Calculated properties

At the r2SCAN level, ordered Cd₀.₂Zn₀.₈Se₀.₆Te₀.₄ (Cm) shows a volume of the conventional unit cell (20 atoms) of 521.3 Å³.